DFT results

mBEEF run on tetragonal Ti2Si in I4/mcm, tetragonal finished: cell volume (Z = 4) = 183.2 Å³
GGA-PBE run on Hf3ZrO8 in P4/mmm finished: volume of the unit cell = 132.4 Å³, number of atoms in the cell = 12